r2SCAN run on NbAlB4 (Immm) (remark: metallic, and in good metals electrons carry most of the heat) finished: B/G = 1.36, longitudinal acoustic velocity = 9.71 km s⁻¹, transverse elastic wave velocity vt = 5.92 km s⁻¹, Debye-averaged speed of sound = 6.54 km s⁻¹, T_Debye = 939 K, theoretical minimum κL = 2.8 W/(m·K)
r²SCAN+rVV10 run on monoclinic K2UCl8 (C2/m) finished: VB1–VB2 splitting = 0.00 eV